First-principles data

We ran r2SCAN on CuCo2Nb in Immm and found that its volume of the conventional unit cell (8 atoms) is 97.43 Å³.
When ZrW2TiSi4 in Pmm2 is calculated with LDA, the unit cell volume (8 atoms) is 120.6 Å³.
When RuSbAs in Pmn21 is calculated with HSE12, the cell volume (6 atoms) is 111.8 Å³ and the volume per atom is 18.63 Å³.
We ran r2SCAN on Cu2TaHfGe4 in P4mm and found that its volume of the conventional unit cell (8 atoms) is 124.5 Å³.
We ran PET-OMat-S (machine-learned potential) on indium antimonide in P4/mmm and found that its cell volume is 120.7 Å³ and its number of atoms in the cell is 4.
We ran PBE on SnTiPb2O6 in R3m and found that its cell volume (hexagonal axes, Z = 3) is 405.5 Å³.
We ran BEEF-vdW on triclinic thallium antimony sulfide and found that its unit-cell volume (Z = 4) is 493.8 Å³.
When Cu2Sb2Si2O11 in C2/m is calculated with r²SCAN+D4, the conventional cell volume is 507.6 Å³, the number of formula units Z is 2 and the volume per atom is 14.93 Å³.
When YMg9 in R-3m is calculated with r2SCAN, the unit cell volume (hexagonal axes) is 713.1 Å³ and the number of atoms in the cell is 30.
We ran HISS+SOC on Ca4GeSe5 in I4 and found that its cell volume V is 515.8 Å³ and its number of formula units Z is 2.
We ran AM05 on SnCuAg2 in I-4m2 and found that its volume of the unit cell is 134.4 Å³ and its number of formula units Z is 2.
When perovskite europium manganite is calculated with vdW-DF-cx, the unit cell volume (20 atoms) is 218.8 Å³ and the volume per atom is 10.94 Å³.